DFT results

Calculations on monoclinic Li2Ti2VN5 (space group No. 9) with r²SCAN yield a ρ_calc of 3.60 g/cc, an E_compound − E_competing phases of 39 meV per atom and an E_coh per atom of 5.45 eV atom⁻¹.
With r²SCAN with HSE06 band edges, we obtain for Se-site I in ullmannite-type IrSbSe (remark: further charges may be stable) a (0/1+) CTL above the VBM of 1.87 eV and a donor ionization energy (0/1+) of 0.04 eV.
With r²SCAN, we obtain for orthorhombic Ba3Zn2Sn3 (space group No. 63) a zinc electric field gradient (Vzz) of 7.27 ×10²¹ V/m², an EFG asymmetry (Zn) of 0.03, a Zn quadrupolar coupling constant CQ (absolute value) of 21.4 MHz and a Zn NQR frequency ν_NQR (highest line) of 6.43 MHz.
Calculations on monoclinic Na3ScU2N6 (space group No. 12) with r²SCAN + spin-orbit coupling yield a spin splitting of the valence band of 0.00 meV, a coefficient α of the SOC-induced valence-band spin splitting of 0.00 eV Å, a conduction-electron spin splitting of 0.00 meV and a CB spin-splitting coefficient α of 0.00 eV Å.
With r²SCAN, we obtain for trigonal Sr3Hf2TiO9 (space group No. 164) a B0 of 179 GPa.
Calculations on orthorhombic Y2In3Ga2 (space group No. 65) with r²SCAN yield a ρ × λ (worst axis) of 26.5 ×10⁻¹⁶ Ω m².
With r²SCAN, we obtain for the (10-11) surface of rhombohedral Fe3Ga2 (space group No. 166) (Ga termination above Fe) a surface energy σ of 1.60 J/m².
With GGA-PBEsol, we obtain for hexagonal LuCo5 (space group No. 191) a net magnetic moment μ of 1.15 μB per atom.
With r²SCAN, we obtain for Co–Fe–B metallic glass (49 at.% Co, 25 at.% Fe and 26 at.% B) (remark: a learned potential made the glass) a density d of 7.85 g/cc.
Calculations on monoclinic ordered Sc0.5Ga0.5N (space group No. 12) with MACE-MPA-0 (machine-learned potential) yield a formation enthalpy of -0.96 eV atom⁻¹.
Calculations on trigonal SrScAu2Ga2 (space group No. 164) with r²SCAN yield a bare Drude plasma energy of 4.15 eV, a lowest bare plasma energy over all polarisations of 2.80 eV, a lowest bulk plasmon energy of 12.37 eV, an αs (opaque sample) of 49 %, a light transmittance τv of a 10 nm layer of 26 % and a spectral width of the indefinite-permittivity range of 0.00 eV.
With r²SCAN, we obtain for K2WO4 (space group C2/m) a number of 3p electrons per potassium atom in filled states of 6.0, a centre of gravity of the occupied K 3p states with respect to the top of the valence band of -10.99 eV, a number of 5d electrons per tungsten atom in filled states of 3.2, a centre of gravity of the occupied W 5d states with respect to the top of the valence band of -3.07 eV, a number of 2p electrons per oxygen atom in filled states of 4.9 and a centre of gravity of the occupied O 2p states with respect to the top of the valence band of -1.52 eV.
With r²SCAN+rVV10 shifted to the HSE06 gap, we obtain for monoclinic YIn2PuSe4 (space group No. 10) a calculated optical absorption onset relative to Eg of 0.29 eV, an E_onset (direct absorption, α = 10/μm) of 1.80 eV, an α_direct at λ = 589 nm of 6.6 per μm and a limiting efficiency of a 0.5-micrometre-thick solar cell based on the direct absorption spectrum of 24.9 %.
With r²SCAN, we obtain for monoclinic Ho8Rh5C12 (space group No. 12) an atomic volume of 14.3 Å^3/atom.
Calculations on monoclinic Ba4Ge2O (space group No. 11) with SCAN+rVV10 (remark: doubtful: it includes the strain energy of another functional's geometry) yield a formation enthalpy of -1.20 eV atom⁻¹.
With PBE0, we obtain for Hf-site Ti in monoclinic hafnium dioxide a (0/1+) CTL above the VBM of 0.69 eV, an acceptor ionization energy (1-/0) of 4.12 eV and a (2-/1-) CTL above the VBM of 5.71 eV.
Calculations on I4/mcm BaTe2(112) on Cmc21 Sr2Nb2O7(010) with r²SCAN+rVV10 with HSE06 band edges yield an Ev(BaTe2) - Ev(Sr2Nb2O7) of 4.00 eV and an Ec(BaTe2) - Ec(Sr2Nb2O7) of 1.03 eV.
Calculations on monoclinic MnAl2I6Br2 (space group No. 12) with r²SCAN+U+rVV10 yield a centre of gravity of the occupied Br 4p states with respect to the top of the valence band of -1.85 eV.
Calculations on YTaIr2Al (space group I-4m2) with r²SCAN yield an yttrium 4d density of states at the Fermi energy per eV per yttrium atom of 1.17, a tantalum 5d density of states at the Fermi energy per eV per tantalum atom of 1.42, an iridium 5d density of states at the Fermi energy per eV per iridium atom of 0.55 and an aluminum 3p density of states at the Fermi energy per eV per aluminum atom of 0.72.
Calculations on W2Mo5 (space group R-3m) with r²SCAN yield a tungsten 5d density of states at the Fermi energy per eV per tungsten atom of 0.40 and a molybdenum 4d density of states at the Fermi energy per eV per molybdenum atom of 0.45.
With r²SCAN, we obtain for Pr(SO4)Cl (space group P21/c) (at 300 K) a frequency below which phonons contribute 50% of κL in 100 nm grains of 54 1/cm and a frequency below which phonons contribute 90% of κL in 100 nm grains of 215 1/cm.
With r²SCAN+rVV10, we obtain for hexagonal KPu2S3 (space group No. 194) an atomic volume of 25.2 Å^3/atom.
With r²SCAN, we obtain for Ni4Pd4Cu (space group I4/mmm) a ρ_calc of 10.54 g/cc, an E_compound − E_competing phases of 38 meV per atom, an E_coh per atom of 4.32 eV atom⁻¹ and a DOS at EF of 0.86 per eV per atom.
With r²SCAN+rVV10, we obtain for trigonal CsCuTcBr6 (space group No. 149) a m*_DOS (electrons) of 8.6 m₀, a Nc at 300 K of 6.3e+20 cm⁻³, an energy separation to the next conduction band of the same spin of 0.04 eV, a hole effective mass mh* of 49 m₀, a hole density-of-states effective mass of 17 m₀ and an effective density of states in the valence band at 300 K of 1.7e+21 cm⁻³.